{"compound": "Ni3Pt2Pd2", "space_group": "Cmmm", "method": "MACE-MPA-0 (machine-learned potential)", "cell volume [Å³]": 196.5, "number of formula units Z": 2}
{"compound": "zincblende carborundum", "method": "r²SCAN", "volume of the unit cell (8 atoms) [Å³]": 82.61}